Computed values

When Ba3PtPd8 in R-3m (on the lattice of Ca3PtPd8) is calculated with PET-OMAD-S (machine-learned potential), the bulk modulus B_0 is 164 GPa.

When Rb2TiI4Cl2 in C2/m is calculated with r2SCAN+rVV10 shifted to the HSE06 gap, the calculated absorption onset relative to the band gap is 0.09 eV, the direct-transition absorption onset at α = 10 × 10⁴ cm⁻¹ is 2.11 eV and the η_max of an ideal 0.5 μm thick solar cell (direct transitions only) is 21.7 %.

We ran r2SCAN+rVV10 on ZnNaSb2(103) in Pmmn, no. 59 and found that its vacuum work function is 4.41 eV.

When a Fm-3m Li2O(111)/4H SiC(0001)A junction, fit 2 is calculated with r2SCAN+rVV10, the work of separation (WoS) is 2.49 J/m², the minimum atom–atom distance between film and substrate is 1.83 angstrom and the interfacial dipole shift is -4.03 eV.

We ran r2SCAN on Cd2La3As6 in C2/m, no. 12 and found that its bare Drude plasma energy is 4.11 eV, its smallest principal Drude plasma energy ħω_p is 0.46 eV, its ħω of the lowest plasmon is 13.90 eV, its opaque-surface solar absorptance α_sol is 54 %, its luminous transmittance T_lum for a 10 nm thin film is 36 % and its energy width ΔE of the hyperbolic window is 0.77 eV.

We ran RPBE on ytterbium dialuminide in Fd-3m, no. 227 and found that its formation energy per atom is -0.39 eV atom⁻¹.

We ran r2SCAN+rVV10 with HSE06 band edges on C on As's site in Ba2GeAs2 in P21/c (site 4e at 0.24 0.6 0.66, in the growth that favours it most) (remark: further charges may be stable) and found that its charge-state -1 formation energy (E_F at the VB maximum) is 3.55 eV.

When Au4RbKCs2Se4 in Imm2, no. 44 (-2% uniaxial strain parallel to [100]) is calculated with PBEsol, the orientationally averaged electronic relative permittivity ε_r,∞ is 4.977 and the static refractive index n(0) averaged over directions is 2.231.

We ran HSE06 with spin–orbit coupling on lead diselenide in I4/mcm, no. 140 and found that its intrinsic Seebeck coefficient at 300 K is -43 uV/K, its intrinsic Seebeck coefficient at 600 K is -50 uV/K and its intrinsic Seebeck coefficient at 900 K is -46 uV/K.

We ran GW (G₀W₀@HSE06) on SrZrGeO5 in C2/c and found that its calculated width of the largest electronic gap close to E_F is 6.343 eV and its calculated highest occupied to lowest unoccupied eigenvalue gap is 6.343 eV.

We ran r2SCAN+rVV10 on Bi2Ni3Te2 in C2/m, no. 12 and found that its formation energy per atom is -0.13 eV atom⁻¹.

When C36H34N2NiO6 in P-1, no. 2 is calculated with r2SCAN+rVV10, the C44 is 9.3 GPa, the C55 is 8.3 GPa, the C66 is 11.5 GPa, the C14 is 0.0 GPa, the C15 is 0.0 GPa and the C16 is 2.7 GPa.